Computed values

Q: What does r²SCAN give for YInSb2O8 (space group P2/c)?
A: The CBM effective mass is 0.32 mₑ.

Q: What does GGA-PBE give for zinc-blende GaP (space group F-43m) (-1.5% biaxial strain in the (001) plane) (remark: doubtful)?
A: The CBM effective mass is 0.32 mₑ.
In experiments on GaP (F-43m), the electron mass is 0.254 m_e (n-type, cyclotron mass, B along [100], pulsed-field cyclotron resonance).

Task: estimate the r²SCAN result for potassium metaarsenite (KAsO2) (space group Pbcm).
Answer: CBM effective mass 2.33 mₑ

Q: What does GLLB-SC give for rhombohedral indium sesquioxide?
A: The CBM effective mass is 0.23 mₑ.
In the lab, In2O3 (Ia-3) shows an electron mass of 0.3 m_e (density-of-states).

Q: What does PBE+D3(BJ) give for BeTe (space group F-43m)?
A: The CBM effective mass is 0.29 mₑ.

Task: estimate the WC result for β-carborundum (uniaxial strain ε = -2% along [110]).
Answer: CBM effective mass 0.29 mₑ
Experimentally, unstrained SiC (3C, F-43m) has an electron mass of 0.32 m_e (conductivity).

Q: What does GGA-PBE give for rock-salt NaF (space group Fm-3m) (-3% uniaxial strain along [110])?
A: The CBM effective mass is 0.56 mₑ.

Task: estimate the WC result for BN (space group F-43m).
Answer: CBM effective mass 0.38 mₑ

Q: What does r²SCAN+rVV10 give for BaPb2S3 (space group Cmcm)?
A: The CBM effective mass is 0.33 mₑ.

Q: What does r²SCAN+rVV10 give for α-elemental boron (space group R-3m) (-3% biaxial strain in (0001), no Poisson relaxation) (remark: doubtful)?
A: The CBM effective mass is 0.96 mₑ.
In experiments on unstrained B (β-rhombohedral, R-3m), the electron mass is 4.5 m_e.

Task: estimate the GGA-PBEsol result for LiBO2 (space group P21/c) (at 2 GPa).
Answer: CBM effective mass 0.63 mₑ

Q: What does GGA-PBEsol give for Si2N2O (space group Cmc21) (at 8 GPa)?
A: The CBM effective mass is 0.46 mₑ.

Task: estimate the MS2 result for MgZnO2 (space group P4/mmm) (+2.4% biaxial strain in the (001) plane, other dimensions held).
Answer: CBM effective mass 0.22 mₑ

Q: What does rVV10 give for a sheet of Bi3SbTe6 (space group Cm) (2L)?
A: The CBM effective mass is 0.08 mₑ.

Q: What does r²SCAN give for PbBi4Te7 (space group P-3m1)?
A: The CBM effective mass is 0.29 mₑ.
When PbBi4Te7 (P-3m1) is measured, the electron mass is 0.29 m_e (298 K, effective carrier mass, strongly degenerate n-type, plasma-edge reflectivity).

Q: What does GFN1-xTB (tight binding) give for cubic boron monoarsenide (space group F-43m) ((111)-plane biaxial strain: -1.6%)?
A: The CBM effective mass is 0.34 mₑ.